We ran r2SCAN shifted to the HSE06 gap on K4As2O7 (C2/c, monoclinic) and found that its refractive index (589 nm, 35° from c) is 1.57, its n_b(589 nm) is 1.59 and its refractive index for 589 nm light polarised at an angle of 29° to the a-axis is 1.59.
When RbNd(CO3)2 (C2/c, monoclinic) is calculated with r2SCAN shifted to the HSE06 gap, the refractive index (589 nm, 22° from c) is 1.58, the n_b(589 nm) is 1.69 and the refractive index for 589 nm light polarised at an angle of 43° to the a-axis is 1.70.